Task: estimate the Boltzmann equation in r²SCAN, with Th's mass set to 118.7 result for half-Heusler SnNiTh (temperature: 300, mass of: Th, mass: 118.7).
Answer: average lattice thermal conductivity at 300 K (BTE, r2SCAN) with the atomic mass of one element changed 8.08 W/(m K), phonon thermal conductivity κph in the highest-κ direction at 300 K, from the Boltzmann equation with r2SCAN and a modified mass for one element 8.08 W/(m K), r2SCAN BTE phonon thermal conductivity κph in the direction of poorest heat conduction at 300 K, with one element assigned a different mass 8.08 W/(m K), lattice thermal conductivity anisotropy κ_max/κ_min at 300 K with one element's mass changed (BTE, r2SCAN) 1.00, κ_lat (avg., isotopically pure, 300 K, r2SCAN-BTE, mass of one element modified) 8.38 W/(m K) and r²SCAN BTE mode-averaged phonon linewidth normalized by frequency at 300 K with mass substitution on one element 0.86 %

Task: estimate the Boltzmann equation in r²SCAN, with Ca's mass set to 15 result for Ca₅P₈ [C2/m] (temperature: 300, grain: 50, mass of: Ca, mass: 15.0).
Answer: average lattice thermal conductivity at 300 K (BTE, r2SCAN) with the atomic mass of one element changed 7.44 W/(m K), phonon thermal conductivity κph in the highest-κ direction at 300 K, from the Boltzmann equation with r2SCAN and a modified mass for one element 8.46 W/(m K), r2SCAN BTE phonon thermal conductivity κph in the direction of poorest heat conduction at 300 K, with one element assigned a different mass 6.75 W/(m K), lattice thermal conductivity anisotropy κ_max/κ_min at 300 K with one element's mass changed (BTE, r2SCAN) 1.25, κ_lat (avg., isotopically pure, 300 K, r2SCAN-BTE, mass of one element modified) 7.47 W/(m K) and r²SCAN BTE mode-averaged phonon linewidth normalized by frequency at 300 K with mass substitution on one element 1.20 %